First-principles data

crystal  symmetry  case  functional  result
CuPt-ordered InGaP2  -  hole-type charge carriers  r2SCAN with spin–orbit coupling  Seebeck coefficient at 300 K (doping 1e+18 per cm³) 472 μV/K; Seebeck coefficient at 300 K (doping 1e+19 per cm³) 284 μV/K; Seebeck coefficient at 300 K (doping 1e+20 per cm³) 126 μV/K; Seebeck coefficient at 300 K (doping 1e+21 per cm³) 45 μV/K
BaMg2Se3  Immm  electron carriers  r2SCAN with spin–orbit coupling  Seebeck coefficient at 300 K (doping 1e+18 per cm³) -387 μV/K; Seebeck coefficient at 300 K (doping 1e+19 per cm³) -198 μV/K; Seebeck coefficient at 300 K (doping 1e+20 per cm³) -62 μV/K
Y3AgO6  P-1  hole-type charge carriers  HSE06 with spin–orbit coupling  Seebeck coefficient at 300 K (doping 1e+18 per cm³) 706 μV/K; Seebeck coefficient at 300 K (doping 1e+19 per cm³) 508 μV/K; Seebeck coefficient at 300 K (doping 1e+20 per cm³) 309 μV/K; Seebeck coefficient at 300 K (doping 1e+21 per cm³) 106 μV/K
RbSmO2  R-3m  electrons  r2SCAN with spin–orbit coupling  Seebeck coefficient at 300 K (doping 1e+18 per cm³) -531 μV/K; Seebeck coefficient at 300 K (doping 1e+19 per cm³) -335 μV/K; Seebeck coefficient at 300 K (doping 1e+20 per cm³) -152 μV/K; Seebeck coefficient at 300 K (doping 1e+21 per cm³) -41 μV/K
stannite Cu2ZnSiTe4  I-42m  electron carriers  HSE06 with spin–orbit coupling  Seebeck coefficient at 300 K (doping 1e+18 per cm³) -371 μV/K; Seebeck coefficient at 300 K (doping 1e+19 per cm³) -187 μV/K; Seebeck coefficient at 300 K (doping 1e+20 per cm³) -64 μV/K
Rb2GeSe3  C2/m  electrons  HSE06 with spin–orbit coupling  Seebeck coefficient at 300 K (doping 1e+18 per cm³) -498 μV/K; Seebeck coefficient at 300 K (doping 1e+19 per cm³) -302 μV/K; Seebeck coefficient at 300 K (doping 1e+20 per cm³) -129 μV/K; Seebeck coefficient at 300 K (doping 1e+21 per cm³) -36 μV/K
C20H12FeN8Pd  P-1  hole-type charge carriers  r2SCAN with spin–orbit coupling  Seebeck coefficient at 300 K (doping 1e+18 per cm³) 664 μV/K; Seebeck coefficient at 300 K (doping 1e+19 per cm³) 466 μV/K; Seebeck coefficient at 300 K (doping 1e+20 per cm³) 271 μV/K; Seebeck coefficient at 300 K (doping 1e+21 per cm³) 100 μV/K
Ag2CuPS4  I-4  electrons  r2SCAN with spin–orbit coupling  Seebeck coefficient at 300 K (doping 1e+18 per cm³) -308 μV/K; Seebeck coefficient at 300 K (doping 1e+19 per cm³) -133 μV/K; Seebeck coefficient at 300 K (doping 1e+20 per cm³) -37 μV/K